Computed values

crystal; space group; case; theory; remark; enthalpy of formation [eV atom⁻¹]; measured
ZrTiZn; P4/nmm, No. 129; -; MACE-MPA-0 (machine-learned potential); -; -0.17; -
Cd6BeCoCr16S32; R3m, No. 160; -; DFT (r2SCAN); -; -1.01; -
Sr7Pd2Ag2; Imm2, No. 44; -; DFT (r2SCAN); -; -0.32; -
Sr4Ru3O10; I4/mmm; -; DFT (r2SCAN); -; -2.17; -
nickel; -; spin polarisation off; DFT (r2SCAN); -; 0.13; -
Sc2Cr4Si3C3; C2/c, No. 15; -; DFT (r2SCAN); -; -0.42; -
Ni5SiB; P4/mmm, No. 123; -; DFT (r2SCAN); -; -0.34; -
BaHf5Sn3; P4/mmm, No. 123; -; DFT (r2SCAN); -; -0.30; -
Sc3Co7Ni5; Fm-3m, No. 225; -; DFT (r2SCAN); -; -0.19; -
La2Ni4CoSi3; P-4m2, No. 115; -; DFT (PBEsol); -; -0.64; -
BaMn2Sb2; I4/mmm, No. 139; -; DFT (PBE); -; -0.41; -
AgCuZnSiTe4; I-4, No. 82; -; DFT (r2SCAN); -; -0.21; -
AuNi2InSb; P3m1, No. 156; -; mBEEF; -; -0.25; -
NaNpPd2P2; P-3m1, No. 164; -; DFT (r2SCAN); -; -0.88; -
Hg0.371Cd0.629Te; F-43m; random alloy; r²SCAN+rVV10; -; -0.38; -
smithsonite (zinc carbonate); -; -; optB86b-vdW; -; -1.54; formation enthalpy = -1.684 eV/atom (precipitated)
Ti3RhCo8; P2/m, No. 10; -; DFT-LDA; doubtful: it includes the strain energy of another functional's geometry; -0.32; -
Ca2Mg3Au2In; Cm, No. 8; -; DFT (r2SCAN); -; -0.58; -
GdRuIrGe2; I-4m2, No. 119; -; DFT (r2SCAN); -; -0.79; -
CaFeNiP2; I-4m2, No. 119; -; DFT (r2SCAN); -; -0.84; -
Hf2Pd3In; Cmmm, No. 65; -; DFT (r2SCAN); -; -0.64; -
Ce3ThPu2P6; C2/m; -; DFT (r2SCAN); -; -1.69; -
nickel monophosphide; P6_3/mmc, No. 194; -; DFT (r2SCAN); -; -0.42; -
Gd2NiAl4Si2; I4/mmm, No. 139; -; MS-B86bl; doubtful: it includes the strain energy of another functional's geometry; -0.59; -
Na2CeVO4; P2/m, No. 10; -; r²SCAN+U; -; -2.56; -
In3SnBi; C2/m, No. 12; -; r²SCAN+rVV10; -; 0.04; -
LaPd4Cu; Cmmm, No. 65; -; DFT (r2SCAN); -; -0.61; -
Sc8Si5C; I-4; -; DFT-LDA; doubtful: it includes the strain energy of another functional's geometry; -0.65; -
SrZn2O3; Immm, No. 71; -; DFT (r2SCAN); -; -2.09; -
Li2CdSnS4; C2/m, No. 12; -; r²SCAN+rVV10; -; -0.97; -
KLu2TaO6; C2/m; -; r²SCAN+D3(BJ); doubtful: it includes the strain energy of another functional's geometry; -3.37; -
La3Th4Ga3; Im-3m; -; DFT (r2SCAN); -; -0.24; -